* Ba3Fe2InO9 (No. 164): HSE06 calculated band-gap energy 0.00 eV